Computed values

## monoclinic KNbB2O6 (Cm, #8)
r²SCAN+rVV10 results
volume of the unit cell (Z = 2): 272.8 Å³

## rhombohedral KPbF3 (R3c, #161)
r²SCAN results
volume of the unit cell (hexagonal axes): 576.9 Å³
number of atoms in the cell: 30

## monoclinic Sc2NiSi (P2_1/m, #11)
r²SCAN+rVV10 results
volume of the unit cell (Z = 2): 138.6 Å³

## SrY15Pt16P16 (Fmm2)
r²SCAN results
volume of the unit cell: 3684 Å³
number of atoms in the cell: 192